[r2SCAN+rVV10] AgF8H2Tc (P-1): average volume per atom = 12 Å^3/atom
[GGA-PBEsol] KLaO6Ti2 (Imm2): average volume per atom = 12 Å^3/atom